YMg6Cu6 (Immm) by DFT-r2SCAN → unscreened free-electron (Drude) plasma energy 4.71 eV, minimum Drude plasma frequency over polarization directions 4.27 eV, first (lowest) plasmon energy 11.90 eV, negative of the ratio of the real to the imaginary part of the permittivity at 633 nm 1.7, solar absorptance at zero transmittance 23 %, VLT (10 nm film) 41 %
Y2MgRh3 (P-3m1) by DFT-r2SCAN → unscreened free-electron (Drude) plasma energy 4.41 eV, minimum Drude plasma frequency over polarization directions 4.18 eV, first (lowest) plasmon energy 12.01 eV, negative of the ratio of the real to the imaginary part of the permittivity at 633 nm 0.56, solar absorptance at zero transmittance 39 %, VLT (10 nm film) 38 %
TbAuIn (P-62m) by DFT-r2SCAN → unscreened free-electron (Drude) plasma energy 3.34 eV, minimum Drude plasma frequency over polarization directions 1.69 eV, first (lowest) plasmon energy 12.54 eV, solar absorptance at zero transmittance 42 %, VLT (10 nm film) 23 %, width of the photon-energy range with hyperbolic dispersion 0.32 eV
Y2NbMnSi2 (P-4m2) by DFT-r2SCAN → unscreened free-electron (Drude) plasma energy 2.18 eV, minimum Drude plasma frequency over polarization directions 2.13 eV, first (lowest) plasmon energy 15.95 eV, solar absorptance at zero transmittance 50 %, VLT (10 nm film) 26 %, width of the photon-energy range with hyperbolic dispersion 0.00 eV